Simulation summary

Compound, Symmetry, Case, Functional, Remark, Result
antifluorite K2S, -, "V_K migration, singly negative", r²SCAN, not checked against measurements, E_mig for a single NN jump of 3.70 Å 0.30 eV
U3TaC4, P2/c, "V_C migration, path: the easiest", r2SCAN on a learned potential's paths, -, migration barrier Em 1.72 eV
ZrO2, -, "Zr migration by the vacancy mechanism, monoclinic, charge -4", CCSD(T) embedded in RPA+, not checked against measurements, E_mig for a single NN jump of 3.35 Å 2.15 eV
rutile TiO2, -, "Cu diffusing interstitially, singly positive", RPA+ on HSE06's orbitals, this method missed its lab check, barrier height for migration in the [0 0 1] direction 0.09 eV